Calculated properties

Within DFT-r2SCAN, SrCo2Ga2 (I4/mmm) is found to have an ε″ (interband, 0.5 eV) of 38, an ε″ (interband, 0.75 eV) of 42, an ε″ (interband, 1 eV) of 31, an ε″ (interband, 1.25 eV) of 37, an ε″ (interband, 1.5 eV) of 33 and an ε″ (interband, 2 eV) of 17.
Within DFT-r2SCAN, ordered CdS0.6Te0.4 (I-4m2, No. 119) is found to have a crystallographic density D_x of 5.231 g/cm3, a nearest-neighbor distance averaged over all atoms of 2.642 Å, a unit-cell parameter a of 4.386 Å, a unit cell dimension c of 30.14 Å and an avg. NN distance at the Cd site (4 neighbors) of 2.666 Å.
Ba2Zn2Sb2O (P6_3/mmc, No. 194) (temp. 300 K) was studied in r2SCAN+rVV10, where its third-order force as a percentage of the second-order force for classical thermal displacements equals 21, its percent 4-phonon contribution to τ⁻¹ of heat-carrying phonons equals 7 and its wave-like tunneling share of κ_L in percent equals 5.
Li2Hg2TeO6 (C2/m, No. 12) was studied in DFT-r2SCAN, where its effective mass of holes at an angle of 2° to [101] equals 1.4 m_0, its effective mass of holes at an angle of 6° to [10−1] equals 6.0 m_0 and its m*_h,b equals 14 m_0.
VCo5Ga4 (P4/mmm) was studied in DFT-r2SCAN, where its density of electronic states at ε_F equals 0.46 per eV per atom.
S_O in bixbyite Y2O3 (under the most favorable growth conditions for the defect) was studied in r2SCAN with HSE06 band edges (remark: further charges may be stable), where its defect formation enthalpy with the Fermi energy at midgap equals 2.15 eV.
CuPtPSe2 (Cmc2_1, No. 36) was studied in DFT-r2SCAN, where its Cu 3d contribution to N(E_F) in states per eV per Cu atom equals 0.038, its Pt 5d contribution to N(E_F) in states per eV per Pt atom equals 0.10, its P 3p contribution to N(E_F) in states per eV per P atom equals 0.042 and its Se 4p contribution to N(E_F) in states per eV per Se atom equals 0.070.
Within DFT-HSE06, NaCuSe (Cmme, No. 67) ((001) plane strained biaxially by +1%) is found to have a calculated direct gap E_g,dir of 3.338 eV and a median of the energy distribution of optical transitions of 6.084 eV.
Rb2Cu3PdF12 (R-3m) was studied in DFT-HSE06, where its largest magnitude of the magnetisation integrated over one Cu-centred atomic sphere equals 0.82 μB.
ZnGa4 (Fmmm) was studied in DFT-r2SCAN, where its bare Drude plasma energy equals 11.94 eV, its minimum principal-axis bare plasma energy ħω_p,min equals 10.99 eV, its lowest plasmon energy equals 13.52 eV, its plasmonic figure of merit −ε′/ε″ at 633 nm equals 3.3, its α_s (opaque sample) equals 7 % and its visible transmittance T_vis at a film thickness of 10 nm equals 11 %.
Within DFT-r2SCAN, Na3Sr(BO3)2 (P-3m1, No. 164) is found to have a reflectivity at 450 nm of 4 %, a reflectivity at 550 nm of 2 %, a reflectivity at 633 nm of 6 % and a reflectivity at 650 nm of 8 %.
Within r2SCAN+rVV10, Ag2SnTe2S (Cmc21) is found to have a crystallographic density D_x of 5.80 g/cm3, a ΔE vs. competing phases of 70 meV/atom and an energy of cohesion of 3.12 eV per atom.
ZrSi2(010) [Cmcm] grown on Cu3VS4(100) [P-43m] was studied in r2SCAN+rVV10, where its closest atomic contact across the interface equals 2.30 Å.
Within DFT-r2SCAN, Ca2RuSi2 (C2/m) is found to have a mean net atomic charge of Ca from Bader analysis of 1.34 e, a mean net atomic charge of Ru from Bader analysis of -1.24 e and a mean net atomic charge of Si from Bader analysis of -0.72 e.
Within DFT-PBEsol, Ga substituting for Ni (site 6 of 6) in FeCoNi3 (P3m1) (5.56% Ga) is found to have a unit-cell parameter a of 2.462 Å, a unit cell dimension c of 20.18 Å, a ⟨d_NN⟩ (dopant site, 12-fold coordination) of 2.488 Å and a change in cell volume per atom of 0.570 %.
LaYO3 (P-6m2) (+1.6% biaxial strain in the (0001) plane, other dimensions held) was studied in DFT (LDA), where its calculated energy band gap equals 1.67 eV.
Within r2SCAN+U and PBEsol+U, Co2GeO4 (R-3m, No. 166) is found to have an electronic contribution to the dielectric constant of 5.04, an ionic part of the relative permittivity of 5.32, a real part of the refractive index of 2.24, an optical birefringence of 0.008, a normal-incidence reflectivity from ε_∞ of 0.147 and an electronic polarizability of 9.91 Å³ per formula unit.
HfPd4Au5 (P-1) was studied in DFT-r2SCAN, where its mean net atomic charge of Hf from Bader analysis equals 1.94 e, its mean net atomic charge of Pd from Bader analysis equals -0.15 e and its mean net atomic charge of Au from Bader analysis equals -0.27 e.
C20H30Br2Th (Fmm2, No. 42) was studied in r2SCAN+rVV10, where its pressure coefficient of the band gap dE_g/dP equals 2.5 meV/GPa, its calculated volume deformation potential of the band gap a_V equals -0.03 eV, its calculated volume deformation potential of the minimum direct band gap equals -0.09 eV and its bulk modulus of elasticity equals 11.2 GPa.
h-W2N3 was studied in r2SCAN+rVV10, where its W 5d contribution to N(E_F) in states per eV per W atom equals 0.40 and its N 2p contribution to N(E_F) in states per eV per N atom equals 0.31.
Electrons in Ag2HgSnSe2S2 (C2) was studied in HSE06+SOC, where its thermopower S with 1e+18 carriers/cm³ at 900 K equals -346 μV K⁻¹, its thermopower S with 1e+19 carriers/cm³ at 900 K equals -188 μV K⁻¹ and its thermopower S with 1e+20 carriers/cm³ at 900 K equals -71 μV K⁻¹.
Within DFT-PBEsol, WRu3N4 (P3m1, No. 156) (remark: without LO-TO splitting) is found to have a highest phonon wavenumber at q = 0 (without LO–TO splitting) of 760 cm-1.
Nb14FePt (P4/mmm, No. 123) was studied in DFT-r2SCAN, where its iron electric field gradient (EFG) asymmetry parameter equals 0.00.
SbO(PO4) (C2/c, No. 15) was studied in diffusion Monte Carlo on cohesion (with LDA's fixed nodes, against r2SCAN+rVV10), where its cohesive energy correction ΔE_coh from diffusion quantum Monte Carlo equals -0.11 eV per atom.